Simulation summary

At the derived from r2SCAN and from the RPA on formation and cohesion (on r2SCAN's orbitals) level, potassium gallium aluminum sulfide (K₂GaAlS₄) (I4̄) shows an unsigned error in the DFT E_form relative to RPA of 0.04 eV/atom. According to derived from r2SCAN and from the RPA on formation and cohesion (on r2SCAN's orbitals), yttrium zirconium nitride (Y₂ZrN₃) (C2/m) has an unsigned error in the DFT E_form relative to RPA of 0.062 eV/atom.